Compound; Symmetry; Method; Lowest zone-centre optic mode frequency (negative when imaginary) [cm⁻¹]
Y3LuCo4; Cm; PBEsol; 88.37